Computed values

Crystal  Space group  Case  Method  Remark  Result
Ag1 Ba1 S3 Sc1  Pnma, #62  silver vacancy (V_Ag)  r²SCAN with HSE06 band edges  further charges may be stable  unpaired electrons (charge 0) 1; unpaired electrons (charge -1) 0.00
Ni1 Rh1 Te4  C2/m, #12  -  r²SCAN+rVV10  -  elastic constant (C46) -10.2 GPa